DFT results

SnCuGd₃S₇ (P6₃, no. 173) by PBE+U → net magnetic moment per f.u. 21.0 Bohr magnetons
NiRh₄ (R3̄m, no. 166) by r²SCAN → net magnetic moment per f.u. 1.26 Bohr magnetons
FeRuSrO₆ (P312, no. 149) by PBEsol (remark: doubtful: a reported test of magnetic order or of stability may not show what is said of it) → net magnetic moment per f.u. 0.05 Bohr magnetons
Ba₃B₂Cr₃O₁₂ (P6̄2m, no. 189) by r²SCAN (remark: another spin order may be lower) → net magnetic moment per f.u. 6.0 Bohr magnetons
MnInZn₄O₇ (P6₃/mmc, no. 194) by PBE+U (remark: another spin order may be lower) → net magnetic moment per f.u. 3.98 Bohr magnetons
InMn₂Ge (I4mm, no. 107) by AM05 (remark: doubtful: the result may owe much to the strain of another method's geometry) → net magnetic moment per f.u. 6.01 Bohr magnetons
Pd₂GdSi₂ (I4/mmm, no. 139) by optPBE-vdW (remark: other calculations of this phase find no net moment) → net magnetic moment per f.u. 7.00 Bohr magnetons
double perovskite WCoBa₂O₆ by r²SCANh → net magnetic moment per f.u. 3.0 Bohr magnetons
V₃La₅O₇S₆ (Pmmn, no. 59) by r²SCAN → net magnetic moment per f.u. 4.00 Bohr magnetons
AlNiLa₂O₆ (P4/mmm, no. 123) by r²SCAN (remark: doubtful) → net magnetic moment per f.u. 0.50 Bohr magnetons
Pd₆RuCr (P4/mmm, no. 123) by MS-B86bl (remark: doubtful; another spin order may be lower) → net magnetic moment per f.u. 3.82 Bohr magnetons
TiCo (Pm-3m) by optB86b-vdW → net magnetic moment per f.u. 0.70 Bohr magnetons
Cd₂BaSb₂ (Pnma, no. 62) by r²SCAN → net magnetic moment per f.u. 0.00 Bohr magnetons
CuBi₂TlTe₄ (Cmc2₁, no. 36) by r²SCAN+rVV10 → net magnetic moment per f.u. 0.00 Bohr magnetons
zinc-blende BiIn by r²SCAN → net magnetic moment per f.u. 0.00 Bohr magnetons
Ge₃₂TeSe₃₁ (Pm3̄m, no. 221) by r²SCAN → net magnetic moment per f.u. 0.00 Bohr magnetons
cubic Laves phase Co₂Y (Fd3̄m, no. 227) by PBEsol+SOC → net magnetic moment per f.u. 1.68 Bohr magnetons
VTa₃O₈ (I4̄2m, no. 121) by HSE06 (remark: another spin order may be lower) → net magnetic moment per f.u. 4.00 Bohr magnetons
W₂N₃ (I4/mmm, no. 139) by PBE → net magnetic moment per f.u. 0.00 Bohr magnetons
Ti₄As₃ (I4̄3d, no. 220) by r²SCAN+rVV10 → net magnetic moment per f.u. 0.00 Bohr magnetons
Zn₂Pd₉Fe (P4/mmm, no. 123) by MS-B86bl (remark: another spin order may be lower) → net magnetic moment per f.u. 4.44 Bohr magnetons
FeThB₄ (Pbam, no. 55) by r²SCAN → net magnetic moment per f.u. 1.99 Bohr magnetons
NaV2O5 (P-1) by r²SCAN → net magnetic moment per f.u. 0.00 Bohr magnetons
SnGe2Si (P-4m2) by r²SCAN → net magnetic moment per f.u. 0.00 Bohr magnetons
CoAg₂SiTe₄ (I4̄, no. 82) by MGGAC (remark: not the ground state) → net magnetic moment per f.u. 3.00 Bohr magnetons
CdNiCs₆O₂ (P6̄m2, no. 187) by PBE → net magnetic moment per f.u. 0.15 Bohr magnetons
MgTe (F-43m) by PBEsol → net magnetic moment per f.u. 0.00 Bohr magnetons
xenotime TbPO₄ by r²SCAN (remark: 4f moments left out) → net magnetic moment per f.u. 0.00 Bohr magnetons
Au₂Er (I4/mmm, no. 139) by r²SCAN (remark: 4f moments left out) → net magnetic moment per f.u. 0.00 Bohr magnetons
RuCo (R-3m) by PBE (remark: not the ground state) → net magnetic moment per f.u. 1.07 Bohr magnetons
Al₁₈W₂Sc₂Th (Fd3̄m, no. 227) by r²SCAN → net magnetic moment per f.u. 0.00 Bohr magnetons
C₈H₁₆Cl₆O₅Re₂ (P1̄, no. 2) by r²SCAN+rVV10 → net magnetic moment per f.u. 0.00 Bohr magnetons